Sr₂LuBiO₆ (P2₁/c, monoclinic) / r2SCAN meta-GGA / volume of the conventional unit cell (Z = 2) 290.2 Å³